Calculated properties

We ran DFT (PBEsol) on Sr2Ir2AlSi (space group P4mm) and found that its unit cell volume is 137.4 Å³ and its number of formula units Z is 1.
When monoclinic CsNdO8W2 (space group C2/c) is calculated with r2SCAN meta-GGA, the volume of the unit cell (Z = 4) is 689.3 Å³ and the volume per atom is 14.36 Å³.
We ran r2SCAN meta-GGA on MgWRh2 (space group Fm-3m) and found that its volume of the conventional unit cell is 237.8 Å³ and its number of atoms in the cell is 16.
When CaAuGa6 (space group P4/mmm) is calculated with rVV10, the cell volume V is 168.9 Å³ and the number of formula units Z is 1.